Calculated properties

Cu4Ca3Si2 [C2/m] was studied in DFT (r2SCAN), where its R(450 nm) equals 52 %, its R(550 nm) equals 58 %, its R(633 nm) equals 56 % and its R(650 nm) equals 54 %. Au2La4O [Cmce] was studied in DFT (r2SCAN), where its R(450 nm) equals 47 %, its R(550 nm) equals 56 %, its R(633 nm) equals 58 % and its R(650 nm) equals 58 %. Sn2Pd2Y [I4/mmm] was studied in DFT (r2SCAN), where its R(450 nm) equals 37 %, its R(550 nm) equals 41 %, its R(633 nm) equals 50 % and its R(650 nm) equals 53 %. Cu2IrMg3Y3 [P-62m] was studied in DFT (r2SCAN), where its R(450 nm) equals 43 %, its R(550 nm) equals 59 %, its R(633 nm) equals 63 % and its R(650 nm) equals 63 %. Within r2SCAN+rVV10, La3Se4 [I-43d] is found to have a R(450 nm) of 30 %, a R(550 nm) of 22 %, a R(633 nm) of 19 % and a R(650 nm) of 18 %. Within DFT (r2SCAN), La2Rh4GaP3 [P-4m2] is found to have a R(450 nm) of 43 %, a R(550 nm) of 41 %, a R(633 nm) of 50 % and a R(650 nm) of 50 %. Within DFT (r2SCAN), CaIn2 [P63/mmc] is found to have a R(450 nm) of 66 %, a R(550 nm) of 69 %, a R(633 nm) of 69 % and a R(650 nm) of 67 %. Within r2SCAN+rVV10, GaNiCaSr [R3m] is found to have a R(450 nm) of 50 %, a R(550 nm) of 60 %, a R(633 nm) of 62 % and a R(650 nm) of 62 %. Within DFT (r2SCAN), InAg2Ca4 [P63/mmc] is found to have a R(450 nm) of 47 %, a R(550 nm) of 63 %, a R(633 nm) of 69 % and a R(650 nm) of 70 %. MoV6 [R-3] was studied in DFT (r2SCAN), where its R(450 nm) equals 52 %, its R(550 nm) equals 56 %, its R(633 nm) equals 56 % and its R(650 nm) equals 56 %. Within DFT (r2SCAN), V4InAl [P4/mmm] is found to have a R(450 nm) of 54 %, a R(550 nm) of 54 %, a R(633 nm) of 52 % and a R(650 nm) of 51 %. Within DFT (r2SCAN), Sn2Pt4YLa [P-6m2] is found to have a R(450 nm) of 36 %, a R(550 nm) of 37 %, a R(633 nm) of 46 % and a R(650 nm) of 48 %. Al8Fe4Lu [I4/mmm] was studied in DFT (r2SCAN), where its R(450 nm) equals 47 %, its R(550 nm) equals 47 %, its R(633 nm) equals 52 % and its R(650 nm) equals 52 %. Within DFT (r2SCAN), Sc2NTe [R-3m] is found to have a R(450 nm) of 35 %, a R(550 nm) of 35 %, a R(633 nm) of 33 % and a R(650 nm) of 33 %. In2RuLi [Fm-3m] was studied in DFT (r2SCAN), where its R(450 nm) equals 54 %, its R(550 nm) equals 52 %, its R(633 nm) equals 58 % and its R(650 nm) equals 59 %. CuNiFe2 [P4mm] was studied in DFT (r2SCAN), where its R(450 nm) equals 54 %, its R(550 nm) equals 61 %, its R(633 nm) equals 65 % and its R(650 nm) equals 66 %. CuS2 [R-3m] was studied in DFT (r2SCAN), where its R(450 nm) equals 17 %, its R(550 nm) equals 40 %, its R(633 nm) equals 56 % and its R(650 nm) equals 58 %. PdNi2Y6 [Immm] was studied in DFT (r2SCAN), where its R(450 nm) equals 50 %, its R(550 nm) equals 56 %, its R(633 nm) equals 57 % and its R(650 nm) equals 57 %. Within DFT (r2SCAN), Sn3Pd4 [I4/mmm] is found to have a R(450 nm) of 49 %, a R(550 nm) of 65 %, a R(633 nm) of 70 % and a R(650 nm) of 70 %. CuPtRh2 [I-4m2] was studied in DFT (r2SCAN), where its R(450 nm) equals 72 %, its R(550 nm) equals 77 %, its R(633 nm) equals 78 % and its R(650 nm) equals 78 %. Within DFT (r2SCAN), Pt15Mg4Y [P4/mmm] is found to have a R(450 nm) of 64 %, a R(550 nm) of 64 %, a R(633 nm) of 58 % and a R(650 nm) of 58 %. Within DFT (r2SCAN), HfTa2Cr8Al [P3m1] is found to have a R(450 nm) of 62 %, a R(550 nm) of 61 %, a R(633 nm) of 61 % and a R(650 nm) of 61 %. NdPt2Ge2 [I4/mmm] was studied in DFT (r2SCAN), where its R(450 nm) equals 39 %, its R(550 nm) equals 44 %, its R(633 nm) equals 48 % and its R(650 nm) equals 50 %. Within DFT (r2SCAN), Fe4Rh5Cu [P4/mmm] is found to have a R(450 nm) of 60 %, a R(550 nm) of 60 %, a R(633 nm) of 60 % and a R(650 nm) of 60 %. Within DFT (r2SCAN), Al5CuNi4 [P4/mmm] is found to have a R(450 nm) of 53 %, a R(550 nm) of 50 %, a R(633 nm) of 37 % and a R(650 nm) of 35 %. Within DFT (r2SCAN), Zn3Ag2Ba2 [C2/m] is found to have a R(450 nm) of 55 %, a R(550 nm) of 56 %, a R(633 nm) of 62 % and a R(650 nm) of 62 %. SnPt6Ba2Ge [C2/m] was studied in DFT (r2SCAN), where its R(450 nm) equals 54 %, its R(550 nm) equals 54 %, its R(633 nm) equals 54 % and its R(650 nm) equals 54 %. Within DFT (r2SCAN), Ga2In5Zr4 [P2/m] is found to have a R(450 nm) of 52 %, a R(550 nm) of 53 %, a R(633 nm) of 53 % and a R(650 nm) of 53 %. Within DFT (r2SCAN), Au5Cu4Pt [P4/mmm] is found to have a R(450 nm) of 53 %, a R(550 nm) of 63 %, a R(633 nm) of 68 % and a R(650 nm) of 70 %. Pd2Mg4GeSi [P-6m2] was studied in DFT (r2SCAN), where its R(450 nm) equals 50 %, its R(550 nm) equals 55 %, its R(633 nm) equals 55 % and its R(650 nm) equals 55 %. Ti3ZrC2 [P-3m1] was studied in DFT (r2SCAN), where its R(450 nm) equals 40 %, its R(550 nm) equals 37 %, its R(633 nm) equals 40 % and its R(650 nm) equals 41 %. Within DFT (r2SCAN), Pt3RhGe2 [Pmc21] is found to have a R(450 nm) of 49 %, a R(550 nm) of 51 %, a R(633 nm) of 55 % and a R(650 nm) of 55 %.